First-principles data

Formula	Space group	Case	Theory	Remark	Result
MgAs₄	P4₁2₁2, tetragonal	germanium atom occupying an arsenic lattice site (Ge_{As}), site 8b at 0.07 0.68 0.8	r2SCAN with HSE06 band edges	-	acceptor level (0/−1) above E_v 0.07 eV; acceptor level (0/−1) below E_c 1.40 eV
double perovskite Cs₂AgAuCl₆	I4/mmm, tetragonal	-	r2SCAN+rVV10 and r2SCAN	-	α_e 0.995; conduction-band polaron binding energy 13 meV; conduction-band polaron mass 0.42 m₀; Fröhlich polaron coupling constant for holes 0.787; E_bind of the hole polaron 10 meV; polaron-renormalized hole effective mass 0.53 m₀
Er2Si2O7	C2/m	holes	HSE06	-	highest power factor normalised by the relaxation time at 300 K 13 ×10¹⁰ W/(m K² s); highest power factor normalised by the relaxation time at 600 K 24 ×10¹⁰ W/(m K² s); highest power factor normalised by the relaxation time at 900 K 27 ×10¹⁰ W/(m K² s)
film of WB₂ on AlSb (001)	-	-	r2SCAN	-	interfacial energy σ 1.32 J/m^2
Rh (111)/MgF₂ (101) interface	-	-	r2SCAN+rVV10	-	shortest interfacial contact distance 2.27 angstrom; potential step due to the interface dipole 0.43 eV
Sr₃Ga₂P₄	Pnnm, orthorhombic	holes in the valence band	r2SCAN with spin–orbit coupling	The undoped crystal's own electrons and holes change the coefficient by 10 μV/K or more up to 10¹⁹ per cm³ at 900 K, and the second set's often at heavier doping and lower temperature too. Those values hang on the gap, and on giving electrons and holes the same relaxation time. r2SCAN usually makes a gap too narrow. HSE06 gives these bands a gap of 1.20 eV	thermoelectric power (TEP) at 300 K with doping of 1e+18 per cubic centimetre 478 μV K⁻¹; thermoelectric power (TEP) at 300 K with doping of 1e+19 per cubic centimetre 283 μV K⁻¹; thermoelectric power (TEP) at 300 K with doping of 1e+20 per cubic centimetre 112 μV K⁻¹; thermoelectric power (TEP) at 300 K with doping of 1e+21 per cubic centimetre 24 μV K⁻¹
BiSnSbO₆	P3̄1c, trigonal	silicon atom occupying an antimony lattice site (Si_{Sb}), in the growth that favours it most	r2SCAN with HSE06 band edges	further charges may be stable	energy of formation for net charge +1 with the electron chemical potential at the VBM 3.48 eV; energy of formation for net charge 0 with the electron chemical potential at the VBM 2.55 eV; energy of formation for net charge -1 with the electron chemical potential at the VBM 3.15 eV
Cu3VSe4	P-43m	Mo on V's site	r2SCAN with HSE06 band edges	further charges may be stable	donor level (+1/0) above E_v 1.04 eV; donor level (+1/0) below E_c 0.69 eV
alpha-quartz GeO2	P3121	Hf on Ge's site next to a vacancy of O	PBE0	-	transition level (+2/0) above E_v 3.69 eV
AlN (101̄0)/Ba₂TiO₄ (010) interface	-	-	r2SCAN+rVV10	-	interfacial work of separation 1.10 J/m^2; shortest interfacial contact distance 1.77 angstrom; potential step due to the interface dipole 1.37 eV
Fd-3m HfW2(100) on P63mc GaN(11-20)	-	-	r2SCAN+rVV10	this method failed a lab check: work of separation	interfacial work of separation 3.68 J/m^2
ZrSnSe₄	Cmc2₁, orthorhombic	-	r2SCAN+rVV10 shifted to the HSE06 gap	-	calculated energy difference ΔE (absorption onset minus band gap) 0.48 eV; direct optical absorption onset E_onset at 10 μm⁻¹ 2.10 eV; optical absorption coefficient for vertical transitions at a wavelength of 589 nm 10 per μm; maximum theoretical PV efficiency for a 0.5-micrometer-thick absorber (direct absorption only) 19.7 %
Na3HgBi	R3m	-	r2SCAN+rVV10	-	magnetic moment per atom 0.00 μB/atom
HfSnSe₃	Pnma, orthorhombic	-	r2SCAN+rVV10	-	conduction-band effective mass 0.61 m₀
Rb₂PbZnF₆	Fm3̄m, cubic	-	PET-MAD-S 1.6+D3(BJ) (machine-learned potential)	-	lowest q = 0 optical phonon frequency ν_opt (minus sign if imaginary) -63.96 cm⁻¹
4H-SiC	P63mc	B on Si's site next to Ge on Si's site	HSE06	-	acceptor level (0/−1) above E_v 0.31 eV; acceptor level (0/−1) below E_c 2.83 eV
PbSe2	I4/mcm	(213) surface	r2SCAN+rVV10	-	WF 5.02 eV
CeFe₂H₆	P6/mmm, hexagonal	-	r2SCAN	-	saturation magnetic polarisation J_s 0.89 T
BeHgMg₂S₄	R3m, rhombohedral	-	SevenNet-l3i5 (machine-learned potential)	-	lowest q = 0 optical phonon frequency ν_opt (minus sign if imaginary) 32.81 cm⁻¹
La4P2Te	R-3m	-	r2SCAN+rVV10	-	absorption cross section per particle volume (C_abs/V) for a small sphere immersed in water, 400 to 700 nm 11 μm²/μm³; absorption cross section per particle volume (C_abs/V) for a small sphere immersed in water, 700 to 1350 nm 11 μm²/μm³
YNb₆Cl₁₈	R3̄, rhombohedral	-	r2SCAN+rVV10	-	ab-plane effective electron mass 46 m₀; effective electron mass in the c direction 16 m₀
TiNiPd₃	C2/m, monoclinic	-	r2SCAN	-	3d orbital population per Ti atom (occupied states) 2.7; centroid of the occupied Ti 3d PDOS (E_F = 0) -2.52 eV; 3d orbital population per Ni atom (occupied states) 8.9; centroid of the occupied Ni 3d PDOS (E_F = 0) -1.58 eV; 4d orbital population per Pd atom (occupied states) 9.3; centroid of the occupied Pd 4d PDOS (E_F = 0) -3.20 eV
NaUVO₆	P2₁/c, monoclinic	-	r2SCAN	-	ratio of bulk to shear moduli (K/G) 1.68; longitudinal wave velocity 3.51 km/s; v_t 2.02 km/s; mean acoustic wave velocity 2.25 km/s; characteristic Debye temperature Θ 275 K; theoretical minimum κ_L 0.71 W/(m K)
KTlCdSe₃	Cc, monoclinic	-	HSE06	-	calculated electronic band gap 1.61 eV
LiAlTe₂	I4̄2d, tetragonal	silicon atom occupying an aluminum lattice site (Si_{Al})	r2SCAN+rVV10 with HSE06 band edges	-	photoluminescence linewidth at 300 K for recombination of a valence-band hole with the defect in charge state 0 0.34 eV
C₂₄H₃₂N₈O₆S₂	P1̄, triclinic	-	r2SCAN+rVV10	-	2p orbital population per C atom (occupied states) 2.8; centre of gravity of the occupied C 2p states with respect to the top of the valence band -5.47 eV; 1s orbital population per H atom (occupied states) 0.6; centre of gravity of the occupied H 1s states with respect to the top of the valence band -6.46 eV; 2p orbital population per O atom (occupied states) 4.6; centre of gravity of the occupied O 2p states with respect to the top of the valence band -4.41 eV
BaTiF₆ (101̄0)/BaSe₃ (001) interface	-	-	r2SCAN+rVV10 with HSE06 band edges	-	valence band offset ΔE_v (positive if lower in BaSe₃) -5.03 eV; conduction band offset ΔE_c (positive if lower in BaSe₃) -0.249 eV
ScBeB	P6₃/mmc, hexagonal	-	r2SCAN	-	mass density 3.09 g/cm³; energy above the lowest-energy combination of other phases 136 meV per atom; cohesion energy 5.07 eV/atom; electronic DOS g(E_F) 0.38 per eV per atom
LaPdAl₂	Cmcm, orthorhombic	-	r2SCAN	-	DOS(E_F) 0.47 per eV per atom
ZrAgAu₆	C2/m, monoclinic	-	r2SCAN	-	Zr 4d PDOS at E_F (states/eV/Zr atom) 1.17; Ag 4d PDOS at E_F (states/eV/Ag atom) 0.047; Au 5d PDOS at E_F (states/eV/Au atom) 0.092
CsMgRhF6	Imma	-	HSE06	-	calculated direct gap E_g^dir 3.69 eV; calculated fundamental gap including spin–orbit effects 3.60 eV
AuSbSe	Cm, monoclinic	-	r2SCAN+rVV10	-	second-order elastic constant C46 -17.0 GPa